* Hf4Cr4Si7 in I4/mmm: DFT-r2SCAN shear modulus μ 109 GPa, elastic modulus (E) 262 GPa, ν 0.20, theoretical density 8.33 g/cm3, bulk modulus 143 GPa, AU 0.02
* Ge2 Mn1 Y2 in C2/m: DFT-r2SCAN shear modulus μ 62.7 GPa, elastic modulus (E) 150 GPa, ν 0.20, theoretical density 5.95 g/cm3, bulk modulus 82.7 GPa, AU 0.15